{"compound": "HfSe₂Br₂", "space_group": "C2/m", "method": "HSE06+D3", "conventional cell volume [Å³]": 515.4, "number of formula units Z": 4}
{"compound": "Y₄LiZn", "space_group": "P4/mmm", "method": "r2SCAN+D3(BJ)+SOC", "unit-cell volume (Z = 1) [Å³]": 160.4}
{"compound": "NiPtZn₃Si", "space_group": "F4̄3m", "method": "r2SCAN", "unit cell volume [Å³]": 1322, "number of formula units Z": 16}
{"compound": "NiRhSe₄", "space_group": "Pca2₁", "method": "r2SCAN", "unit cell volume (Z = 4) [Å³]": 437.8}
{"compound": "ScPb₂TaS₆", "space_group": "Fm3̄m", "method": "PBEsol", "unit-cell volume (Z = 4) [Å³]": 905.9}
{"compound": "GeBi₂Sb₂Te₇", "space_group": "P3m1", "method": "rev-vdW-DF2", "unit cell volume (Z = 1) [Å³]": 389.8}
{"compound": "Bi₃OF₇", "space_group": "Cm", "method": "HSE06", "volume of the unit cell (22 atoms) [Å³]": 372.2}
{"compound": "zirconium triselenide", "space_group": "Cmcm", "method": "rev-vdW-DF2", "unit cell volume [Å³]": 387.2, "number of atoms in the cell": 16, "volume per atom [Å³]": 24.20}
{"compound": "Hf3C2N", "space_group": "P-3m1", "method": "PBEsol+D3(BJ)-ATM", "unit cell volume [Å³]": 70.76, "number of atoms in the cell": 6}
{"compound": "MgScLuGe₂", "space_group": "Cmmm", "method": "SevenNet-l3i5 (machine-learned potential)", "cell volume V (20 atoms) [Å³]": 409.2}
{"compound": "Ta₂TiCN₂", "space_group": "Ama2", "method": "HISS+SOC", "unit cell volume (Z = 4) [Å³]": 265.4, "volume per atom [Å³]": 11.06}
{"compound": "Hf3N4", "space_group": "Pnma", "method": "r2SCAN", "unit-cell volume (28 atoms) [Å³]": 331.5, "volume per atom [Å³]": 11.84}
{"compound": "MgIn", "space_group": "I4₁/amd", "method": "r2SCAN", "cell volume V [Å³]": 183.9, "number of formula units Z": 4}
{"compound": "GdFeSb₁₇As₅S₃₆", "space_group": "P1", "method": "r2SCAN+rVV10", "unit cell volume [Å³]": 1451, "number of atoms in the cell": 60}
{"compound": "Fe₂CoPd₉", "space_group": "P4/mmm", "method": "EAM (force field)", "unit cell volume [Å³]": 168.1, "number of atoms in the cell": 12}
{"compound": "Ta₆ZnAu", "space_group": "P4/mmm", "method": "PET-OMAD-S (machine-learned potential)", "volume of the conventional unit cell (16 atoms) [Å³]": 272.9}